Within HSE06, Al$_{3}$InP$_{3}$Sb (R3m) is found to have a volume of the conventional unit cell (hexagonal axes) of 571.4 Å³ and a number of atoms in the cell of 24.
Within HSE06+D3, AlLaN$_{2}$ (I$\bar{4}$2d) is found to have a volume of the conventional unit cell of 215.2 Å³, a number of formula units Z of 4 and a volume per atom of 13.45 Å³.